Calculated properties

Ag2SrS2 in P-3m1 by r²SCAN → vibrational entropy (50 K) 37.5 J/(mol K), vibrational entropy (100 K) 87.5 J/(mol K), vibrational entropy (200 K) 159.5 J/(mol K), vibrational entropy (298 K) 206.0 J/(mol K), vibrational entropy (600 K) 291.0 J/(mol K), vibrational entropy (1000 K) 354.5 J/(mol K)
Ga2BaSiO6 in C2/c by r²SCAN → vibrational entropy (50 K) 21 J/(mol K), vibrational entropy (100 K) 62 J/(mol K), vibrational entropy (200 K) 142 J/(mol K), vibrational entropy (298 K) 207 J/(mol K), vibrational entropy (600 K) 351 J/(mol K), vibrational entropy (1000 K) 470 J/(mol K)
MnB4 (manganese tetraboride) in Pnnm, +2.25% uniaxial strain along [100], other dimensions held by PBEsol+DMFT → electronic heat capacity coefficient γ 8.330 mJ/(mol K²)
Cs2KRhF6 in Fm-3m by r²SCAN → isochoric heat capacity (50 K) 82 J/(mol K), isochoric heat capacity (100 K) 143 J/(mol K), isochoric heat capacity (200 K) 198 J/(mol K), isochoric heat capacity (298 K) 221 J/(mol K), isochoric heat capacity (600 K) 241 J/(mol K), isochoric heat capacity (1000 K) 246 J/(mol K)
La2Mn2Ge2C in C2/m by r²SCAN → energy above hull 0.0 meV/atom, cohesive energy 4.85 eV/atom, states at Fermi level 0.19 per eV per atom, unenhanced Sommerfeld coefficient 3.08 mJ/(mol K²), density 6.58 g/cm³
Pt2NiMg3 in Cmmm by r²SCAN → energy above hull 39 meV/atom, cohesive energy 4.17 eV/atom, states at Fermi level 0.23 per eV per atom, unenhanced Sommerfeld coefficient 3.30 mJ/(mol K²), density 9.67 g/cm³, formation energy with spin-orbit coupling -0.622 eV/atom
AlCoFeMn in F-43m by r²SCAN → energy above hull 135 meV/atom, cohesive energy 4.22 eV/atom, states at Fermi level 0.59 per eV per atom, unenhanced Sommerfeld coefficient 5.60 mJ/(mol K²), density 6.84 g/cm³
rock salt lanthanum monosulphide by r2SCAN with the coupling to phonons → Sommerfeld coefficient γ in r2SCAN, with any correction for spin-orbit coupling 4.07 mJ/(mol K²); vs experiment: Sommerfeld coefficient = 3.28 mJ/(mol K²)
MnSn(PO4)2 in P21/m by r2SCAN+U → vibrational entropy (50 K) 12 J/(mol K), vibrational entropy (100 K) 48 J/(mol K), vibrational entropy (200 K) 128 J/(mol K), vibrational entropy (298 K) 198 J/(mol K), vibrational entropy (600 K) 360 J/(mol K), vibrational entropy (1000 K) 499 J/(mol K)
A15 PtV3 by r²SCAN → isochoric heat capacity (50 K) 18.8 J/(mol K), isochoric heat capacity (100 K) 54.4 J/(mol K), isochoric heat capacity (200 K) 84.0 J/(mol K), isochoric heat capacity (298 K) 92.0 J/(mol K), isochoric heat capacity (600 K) 97.6 J/(mol K), isochoric heat capacity (1000 K) 99.2 J/(mol K)
ZrY4N5 in I4/m by r²SCAN → energy above hull 9 meV/atom, cohesive energy 6.58 eV/atom, states at Fermi level 0.15 per eV per atom, unenhanced Sommerfeld coefficient 3.4 mJ/(mol K²), density 6.13 g/cm³
Ga4Cu2Ba3 in P-6m2 by r²SCAN → energy above hull 63 meV/atom, cohesive energy 3.16 eV/atom, states at Fermi level 0.58 per eV per atom, unenhanced Sommerfeld coefficient 12.33 mJ/(mol K²), density 5.50 g/cm³
ZrGe2 in Cmcm by ab initio molecular dynamics (r2SCAN, at a learned potential's melting point) → heat of fusion by ab initio dynamics 108.3 kJ/mol, change of volume on melting 11.7 %, volume of the crystal at the calculated melting point, by ab initio dynamics 19.48 Å³ per atom, density of the melt at the calculated melting point, by ab initio dynamics 6.02 g/cm³, mean diffusion coefficient of the melt's atoms at the calculated melting point, by ab initio dynamics 3.3 10⁻⁵ cm²/s, density of states at the Fermi level of the melt at the calculated melting point, by ab initio dynamics 0.58 per eV and atom
Pd2AgAl3 in P4/mmm by r²SCAN → energy above hull 62 meV/atom, cohesive energy 4.25 eV/atom, states at Fermi level 0.24 per eV per atom, unenhanced Sommerfeld coefficient 3.42 mJ/(mol K²), density 7.51 g/cm³
Pt8Y2B in Amm2 by r2SCAN, harmonic, at constant volume → harmonic heat capacity at 298 K by r2SCAN 258 J/(mol K)
Rh3B in Cmcm by r²SCAN → energy above hull 21 meV/atom, cohesive energy 5.84 eV/atom, states at Fermi level 0.96 per eV per atom, unenhanced Sommerfeld coefficient 9.04 mJ/(mol K²), density 11.07 g/cm³
W3Mn in Pm-3n by r²SCAN → energy above hull 139 meV/atom, cohesive energy 6.64 eV/atom, states at Fermi level 0.69 per eV per atom, unenhanced Sommerfeld coefficient 6.48 mJ/(mol K²), density 16.61 g/cm³, formation energy with spin-orbit coupling 0.154 eV/atom
GaRhRuV in P4mm by r²SCAN → energy above hull 72 meV/atom, cohesive energy 5.33 eV/atom, states at Fermi level 0.63 per eV per atom, unenhanced Sommerfeld coefficient 5.92 mJ/(mol K²), density 9.97 g/cm³
HfSiC2 in P63mc by GGA-PBEsol → lowest optical phonon at the zone centre (negative if imaginary) 45.58 cm⁻¹, mean linear thermal expansion coefficient at 300 K 2.697 10⁻⁶/K, thermal expansion coefficient across the c axis at 300 K 5.138 10⁻⁶/K, thermal expansion coefficient along the c axis at 300 K -2.184 10⁻⁶/K, mean Grüneisen parameter at 300 K 0.644, heat capacity at constant pressure at 300 K 68.36 J/(mol K)
RhMnSrAs2 in I-4m2 by r²SCAN → energy above hull 61 meV/atom, cohesive energy 4.09 eV/atom, states at Fermi level 0.42 per eV per atom, unenhanced Sommerfeld coefficient 4.95 mJ/(mol K²), density 6.50 g/cm³
Ir3Rh12Co in P4/mmm by r²SCAN → energy above hull 19 meV/atom, cohesive energy 5.71 eV/atom, states at Fermi level 1.06 per eV per atom, unenhanced Sommerfeld coefficient 39.8 mJ/(mol K²), density 14.2 g/cm³, formation energy with spin-orbit coupling -0.007 eV/atom
CaBa2C6O6N6 in R-3 by r²SCAN → isochoric heat capacity (50 K) 63 J/(mol K), isochoric heat capacity (100 K) 141 J/(mol K), isochoric heat capacity (200 K) 227 J/(mol K), isochoric heat capacity (298 K) 290 J/(mol K), isochoric heat capacity (600 K) 410 J/(mol K), isochoric heat capacity (1000 K) 472 J/(mol K)
Ti4Co5Cu in P4/mmm by r²SCAN → energy above hull 24 meV/atom, cohesive energy 4.93 eV/atom, states at Fermi level 0.35 per eV per atom, unenhanced Sommerfeld coefficient 8.1 mJ/(mol K²), density 7.10 g/cm³
HfNiGa in P-62c by r²SCAN → energy above hull 0.0 meV/atom, cohesive energy 5.29 eV/atom, states at Fermi level 0.34 per eV per atom, unenhanced Sommerfeld coefficient 2.40 mJ/(mol K²), density 11.21 g/cm³, formation energy with spin-orbit coupling -0.674 eV/atom
ScCe3Tl3S8 in R-3m by r2SCAN+rVV10 → energy above hull 51 meV/atom, cohesive energy 4.96 eV/atom, states at Fermi level 0.99 per eV per atom, unenhanced Sommerfeld coefficient 35.0 mJ/(mol K²), density 5.26 g/cm³, formation energy with spin-orbit coupling -1.672 eV/atom
PdPtFe2SiGe in P4mm, 1 + 1 superlattice by PBEsol+DMFT → electronic heat capacity coefficient γ 119.52 mJ/(mol K²)
CV2 in P-3m1, -1.2% uniaxial strain along [11-20] by PBEsol+DMFT → electronic heat capacity coefficient γ 3.237 mJ/(mol K²); vs experiment: unstrained VC0.5 (alloy, orthorhombic, Pbcn): Sommerfeld coefficient = 2.27 mJ/(mol K²)
Ga5InMg8 in I-4 by r²SCAN → energy above hull 121 meV/atom, cohesive energy 2.20 eV/atom, states at Fermi level 0.47 per eV per atom, unenhanced Sommerfeld coefficient 15.5 mJ/(mol K²), density 3.75 g/cm³
Nb5P3 in Pnma by r²SCAN → energy above hull 0.0 meV/atom, cohesive energy 6.27 eV/atom, states at Fermi level 0.52 per eV per atom, unenhanced Sommerfeld coefficient 9.84 mJ/(mol K²), density 7.34 g/cm³
Ga2MgGeO6 in C2/c by r²SCAN → isochoric heat capacity (50 K) 25 J/(mol K), isochoric heat capacity (100 K) 72 J/(mol K), isochoric heat capacity (200 K) 143 J/(mol K), isochoric heat capacity (298 K) 183 J/(mol K), isochoric heat capacity (600 K) 228 J/(mol K), isochoric heat capacity (1000 K) 241 J/(mol K)
SrPd4O8 in R-3m by r²SCAN → isochoric heat capacity (50 K) 38 J/(mol K), isochoric heat capacity (100 K) 92 J/(mol K), isochoric heat capacity (200 K) 191 J/(mol K), isochoric heat capacity (298 K) 247 J/(mol K), isochoric heat capacity (600 K) 302 J/(mol K), isochoric heat capacity (1000 K) 316 J/(mol K)
VTaLa2N5 in P21 by r²SCAN → energy above hull 49 meV/atom, cohesive energy 6.41 eV/atom, states at Fermi level 0.09 per eV per atom, unenhanced Sommerfeld coefficient 1.89 mJ/(mol K²), density 7.74 g/cm³, formation energy with spin-orbit coupling -1.471 eV/atom